Q: What does BEEF-vdW give for Pd2HgCu3 (space group P4/mmm, #123)?
A: The unit cell volume (Z = 1) is 91.10 Å³ and the volume per atom is 15.18 Å³.

Task: estimate the r2SCAN+rVV10 result for BaSrSn (space group P4/nmm, #129).
Answer: cell volume (Z = 2) 251.4 Å³

Task: estimate the HSE06 hybrid DFT result for AuPd2NiSn2 (space group P3m1, #156).
Answer: unit cell volume 98.48 Å³ and number of atoms in the cell 6

Task: estimate the DFT (PBEsol) result for GaAl3 (space group Cmmm, #65).
Answer: unit-cell volume (8 atoms) 131.1 Å³

Task: estimate the PET-OMat-S+D3(BJ) (machine-learned potential) result for Sb4SSeTe4 (space group C2/m).
Answer: volume of the conventional unit cell 589.7 Å³ and number of formula units Z 2

Q: What does AIREBO (force field) give for C (space group Fd-3m, #227)?
A: The unit cell volume (8 atoms) is 44.99 Å³ and the volume per atom is 5.624 Å³.

Q: What does DFT (PBEsol) give for Ir2CuZn (space group C2/m, #12)?
A: The unit cell volume is 106.5 Å³ and the number of formula units Z is 2.

Task: estimate the revPBE result for Tl2SnS3 (space group C2/m).
Answer: unit cell volume (Z = 4) 992.9 Å³

Q: What does r2SCAN meta-GGA give for TiCuGa2 (space group P4/mmm, #123)?
A: The unit cell volume is 57.00 Å³ and the number of atoms in the cell is 4.

Q: What does DFT (PBE) give for CdZn4S5 (space group I-4m2, #119)?
A: The volume of the conventional unit cell is 431.1 Å³, the number of formula units Z is 2 and the volume per atom is 21.56 Å³.

Task: estimate the PET-OMAD-S+D3(BJ) (machine-learned potential) result for ScInTe3 (space group P3m1, #156).
Answer: volume of the conventional unit cell 156.0 Å³ and number of atoms in the cell 5

Q: What does DFT (PBEsol) give for Cr5B2P (space group I4/mcm)?
A: The cell volume is 307.2 Å³ and the number of atoms in the cell is 32.

Task: estimate the PBEsol+D3 result for Sr4PBiO (space group I4mm, #107).
Answer: conventional cell volume 394.6 Å³ and number of atoms in the cell 14

Q: What does DFT-LDA give for AgAuSn6Bi2 (space group P2, #3)?
A: The unit-cell volume (10 atoms) is 255.6 Å³.

Q: What does r2SCAN meta-GGA give for Ba3GeO5 (space group R3m, #160)?
A: The volume of the unit cell (hexagonal axes) is 1576 Å³ and the number of formula units Z is 9.

Task: estimate the PET-OMat-S (machine-learned potential) result for MgCu2In2S5 (space group Cc, #9).
Answer: unit cell volume (Z = 4) 880.0 Å³

Q: What does PET-OMat-S (machine-learned potential) give for Sc2CN (space group R-3m, #166)?
A: The cell volume (hexagonal axes) is 146.4 Å³ and the number of atoms in the cell is 12.

Task: estimate the r2SCAN+rVV10 result for Ba2N3 (space group P-1, #2).
Answer: volume of the unit cell (10 atoms) 228.2 Å³ and volume per atom 22.82 Å³

Task: estimate the r2SCAN+D4 result for Bi4SeS2 (space group R-3m, #166).
Answer: volume of the conventional unit cell (hexagonal axes, Z = 3) 618.0 Å³ and volume per atom 29.43 Å³

Task: estimate the r2SCAN meta-GGA result for CuRhTeSe3 (space group Pc, #7).
Answer: unit cell volume 240.8 Å³ and number of atoms in the cell 12

Q: What does r2SCAN meta-GGA give for TlCdSb (space group Pnma, #62)?
A: The cell volume V is 353.6 Å³ and the number of atoms in the cell is 12.

Task: estimate the DFT (PBE) result for rock salt ScN.
Answer: unit cell volume (Z = 4) 91.50 Å³ and volume per atom 11.44 Å³

Q: What does DFT (PBE) give for Ba2SbVO6 (space group Fm-3m, #225) (remark: doubtful)?
A: The volume of the unit cell (Z = 4) is 591.8 Å³.

Q: What does r2SCAN meta-GGA give for CaLu2C6 (space group I4/mmm, #139)?
A: The unit-cell volume (18 atoms) is 242.1 Å³.